According to PBEsol, WO₂ in Fm3̄m, no. 225 has a volume of the conventional unit cell of 116.5 Å³ and a number of formula units Z of 4. According to revTPSS, CaWO4 in I41/a has a unit cell volume of 313.4 Å³ and a number of formula units Z of 4. At the PBE level, Ta₃SbS₁₀ in Pm, no. 6 shows a volume of the conventional unit cell of 387.9 Å³ and a number of formula units Z of 1. According to r2SCAN, Zr9W4B in P63/mmc has a volume of the conventional unit cell (Z = 2) of 558.0 Å³.